crystal	symmetry	method	volume of the conventional unit cell [Å³]	number of atoms in the cell
trigonal BaCaZn$_{2}$Ag$_{2}$	No. 164	r2SCAN	153.0	6